- Sc5CNCl7 (P1), near pair: HSE06 (remark: doubtful: it includes the strain energy of another functional's geometry) interaction energy of the pair (negative for attraction) 0.042 eV
- Al2Mo2B7C (P1), middle pair: HISS (remark: doubtful: it includes the strain energy of another functional's geometry) interaction energy of the pair (negative for attraction) -0.067 eV
- Cd4Zn3SeS6 (C2), middle pair: r2SCAN+SOC (remark: doubtful: it includes the strain energy of another functional's geometry) interaction energy of the pair (negative for attraction) 0.005 eV
- Bi2LaBa7Se4 (Pm), near pair: PET-OMAD-S (machine-learned potential) interaction energy of the pair (negative for attraction) -0.317 eV
- MgCd5Zn6S9Se3 (Cm), far pair: r2SCAN+D3(BJ)-ATM (remark: doubtful: the reference from which the result counts may be unsound) interaction energy of the pair (negative for attraction) 0.184 eV